Calculated properties

With r2SCAN+U+rVV10, we obtain for Rb2LiMoCl6 in Fm-3m a shear modulus of 16 GPa and a Young's modulus of 40 GPa.

Calculations on AlMg<sub>11</sub>Sr in C2/m with r2SCAN yield a mean Bader charge (Sr) of 1.26 e and a mean Bader charge (Al) of -4.68 e.

Calculations on Zr (zirconium) in Fm-3m with r2SCAN yield a formation energy of 0.07 eV per atom.

Calculations on AlCo<sub>2</sub>Zr in P4/mmm (P4/mmm ordering, 67% unlike pairs) with PBEsol yield a net magnetic moment of 0.18 μB per atom. In experiments on AlCo2Zr (L2_1, Fm-3m), the saturation moment per atom is 0.152 μB.

Calculations on the point defect C<sub>S</sub> in NiAs-type titanium monosulfide (1 of 18 replaced) with r2SCAN+SOC yield a density of states within about 0.4 eV of the Fermi level of 0.632 states/eV per atom.

With r2SCAN+rVV10, we obtain for a SrSe(100)/La<sub>2</sub>SiO<sub>5</sub>(010) junction a work of separation of 0.79 J/m², a shortest distance across of 2.50 Å and an interface dipole of 0.62 eV.

With r2SCAN, we obtain for Mn(BH<sub>4</sub>)<sub>2</sub> (manganese borohydride) in P-4n2 an electron density of states mass of 2.7 m_e, an effective density of conduction states at 300 K of 1.1e+20 per cm³, a distance to the next conduction band of its spin of 0.36 eV, a hole mass of 8.5 m_e, a hole density of states mass of 6.4 m_e and an effective density of valence states at 300 K of 4.1e+20 per cm³.

Calculations on Ga<sub>3</sub>Mg<sub>2</sub>Ag<sub>2</sub>NaS<sub>8</sub> in P2 (start: r²SCAN) with GW (G0W0@r2SCAN) yield a calculated band gap of 3.11 eV.

Calculations on Al<sub>20</sub>V<sub>2</sub>Pr in Fd-3m with r2SCAN yield a colour CIELAB (L*) of 85, a colour CIELAB (a*) of -1, a colour CIELAB (b*) of 3 and a colour CIELAB (C*) of 3.

With r2SCAN+rVV10, we obtain for InSbSe in Pm (at a temperature of 300 K) a cubic forces at classical thermal displacements percent of harmonic of 19, a four phonon percent of heat carrying phonons scattering of 13 and a tunnelling percent of conductivity of 1.

Calculations on CrFeAs in F-43m with r2SCAN yield a magnetisation of 0.26 T and a spin polarisation at Fermi level of 93 %.

With r2SCAN, we obtain for AlGe<sub>2</sub> in Pmma a density of 4.60 g/cm³, an energy above competing phases of 41 meV/atom, a cohesive energy of 3.74 eV/atom and a states at Fermi level of 0.17 per eV per atom.

With r2SCAN, we obtain for Nb<sub>3</sub>NiS<sub>6</sub> in P6<sub>3</sub>22 a states at the Fermi level per eV per atom of its element (Ni 3d) of 0.34, a states at the Fermi level per eV per atom of its element (Nb 4d) of 0.81 and a states at the Fermi level per eV per atom of its element (S 3p) of 0.12.

Calculations on purple plague (AuAl<sub>2</sub>) in Fm-3m (at a temperature of 600 K) with r2SCAN yield a frequency below which heat is carried (50%) of 71 cm-1 and a frequency below which heat is carried (90%) of 243 cm-1.

Calculations on SrEuCl4 in P4/mmm with HSE06 yield a calculated band gap of 3.74 eV.

With r2SCAN, we obtain for GaPd<sub>6</sub>Mo in P4/mmm (remark: metallic, and in good metals electrons carry most of the heat) a bulk over shear modulus of 2.46, a longitudinal sound speed of 5.15 km/s, a transverse sound speed of 2.64 km/s, a mean sound speed of 2.96 km/s, a Debye temperature of 359 K and a minimum lattice thermal conductivity of 0.96 W/(m K).

Calculations on CuCdAsO<sub>5</sub>H in Pnma with r2SCAN+U yield a Curie Weiss temperature of -2.0 K.

With r2SCAN+rVV10, we obtain for MoCs<sub>3</sub>Se<sub>3</sub> in C2/m an electron density of states mass of 4.3 m_e, an effective density of conduction states at 300 K of 2.2e+20 per cm³, a distance to the next conduction band of 0.00 eV, a hole mass of 2.9 m_e, a hole density of states mass of 4.4 m_e and an effective density of valence states at 300 K of 2.3e+20 per cm³.

With PBEsol, we obtain for ScAgZn6 in Amm2 a volume of 15.3 Å³ per atom.

Calculations on NbTaCaO<sub>6</sub> in P-31c with r2SCAN yield a bulk over shear modulus of 2.12, a longitudinal sound speed of 5.71 km/s, a transverse sound speed of 3.07 km/s, a mean sound speed of 3.43 km/s, a Debye temperature of 431 K and a minimum lattice thermal conductivity of 1.2 W/(m K).

With r2SCAN, we obtain for BiAsO4 in I41/a a strongest Raman line of 808 cm-1, a strongest Raman line percent of area of 37, a strongest Raman line efficiency of 380 ×10⁻⁹ per cm per sr, a total Raman efficiency of 1000 ×10⁻⁹ per cm per sr and a mean electronic permittivity of 4.97.

With r2SCAN with HSE06 band edges, we obtain for Br on O's site in Ba2(BO3)Br in P-3m1 a zero phonon line (hole capture at charge 0) of 2.85 eV, a relaxation energy (hole capture at charge 0) of 1.92 eV and a mean phonon energy (hole capture at charge 0) of 83 meV.

Calculations on CdAt<sub>2</sub> in P4<sub>2</sub>/nmc with LDA yield a volume of 41.6 Å³ per atom.

With PBEsol, we obtain for Lu<sub>2</sub>AsBi in R-3m an elastic Debye temperature of 229.6 K.

Calculations on Ca2AuSn2 in C2/m with r2SCAN yield an elastic constant (C44) of 33.7 GPa, an elastic constant (C55) of 35.7 GPa, an elastic constant (C66) of 27.7 GPa, an elastic constant (C15) of 4.7 GPa, an elastic constant (C25) of 7.4 GPa and an elastic constant (C35) of 1.8 GPa.

Calculations on Cm<sub>4</sub>TiO<sub>4</sub>Se<sub>4</sub> in C2/m with r2SCAN shifted to the HSE06 gap yield a calculated onset above band gap of 0.20 eV, an onset of direct absorption at 10 per μm of 1.90 eV and an efficiency of an ideal solar cell 0.5 μm thick by direct absorption of 27.8 %.

With DD-r2SCANH, we obtain for In<sub>2</sub>O<sub>3</sub> (indium(III) oxide) in R-3 a calculated smallest direct gap of 3.716 eV. As measured, In2O3 (bixbyite, Ia-3) has a band gap of 2.9 eV.

With r2SCAN+rVV10, we obtain for Rb5GeP3 in Pnma an elastic constant (C11) of 37.7 GPa, an elastic constant (C12) of 14.0 GPa, an elastic constant (C13) of 10.3 GPa, an elastic constant (C22) of 36.1 GPa, an elastic constant (C23) of 16.7 GPa and an elastic constant (C33) of 30.0 GPa.

With TM, we obtain for monoclinic GaTe in C2/m (+1.5% uniaxial strain along [010]) a calculated band gap of 1.02 eV. Measurements on unstrained GaTe (C2/m) find a band gap of 1.66 eV (298 K).

Calculations on Ga<sub>2</sub>Se<sub>3</sub> (gallium(III) selenide) in P6<sub>1</sub> with GW (G0W0@r2SCAN) yield a calculated band gap of 2.28 eV. In experiments on Ga2Se3 (β, Cc), the band gap is 2.04 eV (77 K, indirect, electroabsorption).

Calculations on Ca3Mg2Ru2Si2 in I4/mmm with r2SCAN+rVV10 yield a formation energy of -0.47 eV per atom.

Calculations on ordered In<sub>1.5</sub>Ga<sub>3.5</sub>Sn in P2/m with r2SCAN yield an absorption of a small sphere in water (400 to 700 nm) of 5.6 μm²/μm³ and an absorption of a small sphere in water (700 to 1350 nm) of 1.4 μm²/μm³.